Calculated properties

[r²SCAN] monoclinic barium bismuth oxide Ba2BiO4 (space group C2): highest electromechanical coupling k² in the thickness-shear mode = 0.1 %, maximum clamped-film piezoelectric constant e31,f = 0.14 C/m², max. energy harvesting FoM = 0.1 GPa
[r²SCAN] cubic SiO2 (space group I-43m): highest electromechanical coupling k² in the thickness-shear mode = 1.7 %, maximum clamped-film piezoelectric constant e31,f = 0.10 C/m², max. energy harvesting FoM = 0.37 GPa
[r²SCAN and PBEsol+U] CrTiVSe4 (space group Cm): highest electromechanical coupling k² in the thickness-shear mode = 0.4 %, maximum clamped-film piezoelectric constant e31,f = 0.29 C/m², max. energy harvesting FoM = 0.61 GPa
[r²SCAN] monoclinic indium gallium nitride InGa2N3 (space group Cc): highest electromechanical coupling k² in the thickness-shear mode = 1.9 %, maximum clamped-film piezoelectric constant e31,f = 0.53 C/m², max. energy harvesting FoM = 2.8 GPa
[r²SCAN] orthorhombic PrBS3 (space group Pna21): highest electromechanical coupling k² in the thickness-shear mode = 3.2 %, maximum clamped-film piezoelectric constant e31,f = 0.37 C/m², max. energy harvesting FoM = 1.3 GPa